Simulation summary

B1 ZnS; PBEsol; polycrystalline shear modulus in the Voigt-Reuss-Hill approximation: 51.13 GPa; polycrystalline Young's modulus (Hill): 131.1 GPa; relative energy vs. the sphalerite-type polymorph: 270.9 meV per atom; ν_H: 0.281; polycrystalline longitudinal elastic wave velocity v_l: 5.734 km s⁻¹; transverse wave speed c_T in a polycrystalline solid: 3.162 km s⁻¹ [expt.: ZnS (phase not stated): Young's modulus 75 GPa (CVD material); ZnS (sphalerite, F-43m): Poisson's ratio 0.31 (isotropic polycrystal average), longitudinal speed of sound 5.38 km/s (isotropic polycrystal average), transverse speed of sound 2.56 km/s (mean value for mineral); ZnS (β, F-43m): shear modulus 31.2 GPa]
SrPb₃Se₄ (Pm3̄m, cubic); PBE; polycrystalline shear modulus in the Voigt-Reuss-Hill approximation: 25.58 GPa; polycrystalline Young's modulus (Hill): 64.73 GPa; highest zone-center phonon frequency of the computed cell: 147.3 cm-1; ν_H: 0.265; polycrystalline longitudinal elastic wave velocity v_l: 3.376 km s⁻¹; transverse wave speed c_T in a polycrystalline solid: 1.908 km s⁻¹
CaPb3S4 (Pm-3m); PET-OMAD-S (machine-learned potential); polycrystalline shear modulus in the Voigt-Reuss-Hill approximation: 28.05 GPa; polycrystalline Young's modulus (Hill): 71.78 GPa; highest zone-center phonon frequency of the computed cell: 162.2 cm-1; ΔH_mix relative to CaS (Fm3̄m) and PbS (Fm3̄m): 9.561 meV per atom; ν_H: 0.280; polycrystalline longitudinal elastic wave velocity v_l: 3.740 km s⁻¹
PtAgCu₂ (Pmm2, orthorhombic); EAM (force field); polycrystalline shear modulus in the Voigt-Reuss-Hill approximation: 35.06 GPa; polycrystalline Young's modulus (Hill): 96.48 GPa; ν_H: 0.376; polycrystalline longitudinal elastic wave velocity v_l: 3.677 km s⁻¹; transverse wave speed c_T in a polycrystalline solid: 1.640 km s⁻¹; Debye temperature (elastic): 230.3 K